Calculated properties

Within PBE, Ag Σ5(310) with B and C is found to have a γGB of -1.23 J/m2, an interfacial separation energy of 1.24 J/m2 and a GB expansion δz of 0.695 Å.